r2SCAN+rVV10 gives C5H9Br4FeN2 in No. 4 a m_e* of 34.00 m_0.

r2SCAN+rVV10 predicts that I4K2Pb in No. 65 has a m_e* of 0.67 m_0.

SCAN gives Al2MgSe4 in No. 111 a m_e* of 0.23 m_0.

r²SCAN gives orthorhombic bismuth orthoniobate a m_e* of 1.56 m_0.

MS1 gives K3MgZnBiO6 in C2 a m_e* of 0.46 m_0.

r2SCAN+U predicts that La2CoF8 in C2/m has a m_e* of 27.00 m_0.

r2SCAN+rVV10 predicts that Ba2ZnHfTe5 in Cmc21 has a m_e* of 0.43 m_0.

r2SCAN+rVV10 predicts that Cl6KTl5 in No. 12 has a m_e* of 0.44 m_0.

HSE06 gives O6PbSnTi2 in No. 160 a m_e* of 1.36 m_0.

r2SCAN+U+rVV10 predicts that nickelous sulfate in No. 11 has a m_e* of 13.00 m_0.

r2SCAN+rVV10 gives C20H18CdN8O10 in P-1 a m_e* of 3.10 m_0.

r2SCAN+U predicts that Ba3Mn2O9Ru in No. 160 has a m_e* of 18.00 m_0.